Computed values

- orthorhombic dipotassium tritelluride in Pnma, No. 62, Te-site vacancy (V_Te), Wyckoff 4c, x = 0.24, y = 0.25, z = 0.79, in the chemical potential limit that most favors the defect: r2SCAN+rVV10 with HSE06 band edges (remark: further charges may be stable) defect formation enthalpy with the Fermi energy at midgap 0.70 eV
- Bi2In4S9 in P-3c1, S vacancy, site 12g at 0.03 0.38 0.92, in the growth that favours it most: r2SCAN with HSE06 band edges defect formation enthalpy with the Fermi energy at midgap 0.61 eV
- orthorhombic Sr3AlSb3 in Cmce, No. 64, Al-site vacancy (V_Al), growth conditions giving the lowest defect formation energy: r2SCAN+rVV10 with HSE06 band edges (remark: further charges may be stable) defect formation enthalpy with the Fermi energy at midgap 1.19 eV
- monoclinic Bi2P4O13 in C2/c, No. 15, H interstitial defect (H_i), growth conditions giving the lowest defect formation energy: r2SCAN with HSE06 band edges defect formation enthalpy with the Fermi energy at midgap 1.12 eV
- Sr2CaO3 in P-3m1, interstitial O, in the growth that favours it most: r2SCAN with HSE06 band edges defect formation enthalpy with the Fermi energy at midgap 1.87 eV
- sulvanite-type copper vanadium selenide, Br at the Se position (Br_Se), growth conditions giving the lowest defect formation energy: r2SCAN with HSE06 band edges defect formation enthalpy with the Fermi energy at midgap 1.06 eV
- Ag2CdGeTe3Se in Cm, Ag vacancy, in the growth that favours it most: r2SCAN+rVV10 with HSE06 band edges defect formation enthalpy with the Fermi energy at midgap 0.14 eV
- orthorhombic disilicon dinitride oxide in Cmc21, No. 36, As at the O position (As_O), growth conditions giving the lowest defect formation energy: r2SCAN with HSE06 band edges defect formation enthalpy with the Fermi energy at midgap 2.89 eV
- hexagonal yttrium(III) oxide in P-3m1, No. 164, Cl at the O position (Cl_O), 1a (0, 0, 0), allowed μ_i giving the lowest defect ΔH_f: r2SCAN with HSE06 band edges defect formation enthalpy with the Fermi energy at midgap 0.13 eV
- tetragonal copper indium ditelluride in I-42d, No. 122, Te-site vacancy (V_Te), growth conditions giving the lowest defect formation energy: r2SCAN+rVV10 with HSE06 band edges defect formation enthalpy with the Fermi energy at midgap 1.79 eV
- trigonal CaZn2As2 in P-3m1, No. 164, Zn-on-As antisite defect (Zn_As), growth conditions giving the lowest defect formation energy: r2SCAN with HSE06 band edges defect formation enthalpy with the Fermi energy at midgap 2.09 eV
- rock-salt PbSe in Fm-3m, As on Se's site, in the growth that favours it most: r2SCAN+rVV10 with HSE06 band edges defect formation enthalpy with the Fermi energy at midgap 0.16 eV
- orthorhombic Ca3AsN in Pnma, No. 62, vanadium at the Ca position, Wyckoff 4c, x = 0.01, y = 0.25, z = 0.04, in the chemical potential limit that most favors the defect: r2SCAN with HSE06 band edges defect formation enthalpy with the Fermi energy at midgap 1.45 eV
- tetragonal AgCuInGaTe4 in I-4, No. 82, Ag-site vacancy (V_Ag), growth conditions giving the lowest defect formation energy: r2SCAN+rVV10 with HSE06 band edges defect formation enthalpy with the Fermi energy at midgap -0.06 eV
- rhombohedral titanium(IV) sulfide in R-3m, No. 166, P at the S position (P_S), growth conditions giving the lowest defect formation energy: r2SCAN+rVV10 with HSE06 band edges (remark: further charges may be stable) defect formation enthalpy with the Fermi energy at midgap 2.34 eV
- cubic La3Cu3Sb4 in I-43d, No. 220, La-on-Cu antisite defect (La_Cu), growth conditions giving the lowest defect formation energy: r2SCAN with HSE06 band edges (remark: further charges may be stable) defect formation enthalpy with the Fermi energy at midgap 5.30 eV
- trigonal SrMg2As2 in P-3m1, No. 164, C at the As position (C_As), growth conditions giving the lowest defect formation energy: r2SCAN+rVV10 with HSE06 band edges (remark: further charges may be stable) defect formation enthalpy with the Fermi energy at midgap 1.85 eV
- hexagonal La3ZnGaSe7 in P63, No. 173, La-site vacancy (V_La), growth conditions giving the lowest defect formation energy: r2SCAN+rVV10 with HSE06 band edges defect formation enthalpy with the Fermi energy at midgap 1.57 eV
- orthorhombic AgCu2PS4 in Pmn21, No. 31, As at the S position (As_S), 4b (0.22 0.66 0.63), allowed μ_i giving the lowest defect E_form: r2SCAN with HSE06 band edges defect formation enthalpy with the Fermi energy at midgap 0.85 eV
- monoclinic Mg2Cd2Te3Se in C2, No. 5, Al at the Mg position (Al_Mg), growth conditions giving the lowest defect formation energy: r2SCAN+rVV10 with HSE06 band edges defect formation enthalpy with the Fermi energy at midgap -0.14 eV
- orthorhombic YBiO3 in Pnma, No. 62, Pb at the Bi position (Pb_Bi), growth conditions giving the lowest defect formation energy: r2SCAN with HSE06 band edges defect formation enthalpy with the Fermi energy at midgap -0.33 eV
- rhombohedral Zn3GaAlSe6 in R3, No. 146, H interstitial defect (H_i), growth conditions giving the lowest defect formation energy: r2SCAN with HSE06 band edges defect formation enthalpy with the Fermi energy at midgap 1.67 eV
- SrZnAsF in P4/nmm, interstitial H, in the growth that favours it most: r2SCAN with HSE06 band edges defect formation enthalpy with the Fermi energy at midgap 1.94 eV
- tetragonal Ag2BeGeS4 in I-4, No. 82, Li at the Be position (Li_Be), growth conditions giving the lowest defect formation energy: r2SCAN with HSE06 band edges defect formation enthalpy with the Fermi energy at midgap 0.05 eV
- orthorhombic Sr2ZnP2 in Ibam, No. 72, native Sr interstitial (Sr_i), growth conditions giving the lowest defect formation energy: r2SCAN+rVV10 with HSE06 band edges (remark: further charges may be stable) defect formation enthalpy with the Fermi energy at midgap 2.69 eV
- LiBeN in P21/c, O on N's site, in the growth that favours it most: r2SCAN with HSE06 band edges defect formation enthalpy with the Fermi energy at midgap -0.01 eV
- orthorhombic Mg2SiSe4 in Pnma, No. 62, Se-on-Si antisite defect (Se_Si), growth conditions giving the lowest defect formation energy: r2SCAN with HSE06 band edges defect formation enthalpy with the Fermi energy at midgap 1.78 eV
- BaNb2O4 in Pbcm, Ba vacancy, in the growth that favours it most: r2SCAN with HSE06 band edges (remark: further charges may be stable) defect formation enthalpy with the Fermi energy at midgap -1.28 eV
- cubic iron diselenide in Pa-3, No. 205, S at the Se position (S_Se), growth conditions giving the lowest defect formation energy: r2SCAN with HSE06 band edges defect formation enthalpy with the Fermi energy at midgap -0.27 eV
- orthorhombic BaAu2SnS4 in C2221, No. 20, Au-on-Ba antisite defect (Au_Ba), growth conditions giving the lowest defect formation energy: r2SCAN+rVV10 with HSE06 band edges defect formation enthalpy with the Fermi energy at midgap 1.42 eV
- cubic magnesia in Fm-3m, No. 225, B at the Mg position (B_Mg), growth conditions giving the lowest defect formation energy: r2SCAN with HSE06 band edges defect formation enthalpy with the Fermi energy at midgap 2.49 eV
- monoclinic Sr2TaN3 in C2/c, No. 15, native N interstitial (N_i), growth conditions giving the lowest defect formation energy: r2SCAN with HSE06 band edges (remark: further charges may be stable) defect formation enthalpy with the Fermi energy at midgap 1.93 eV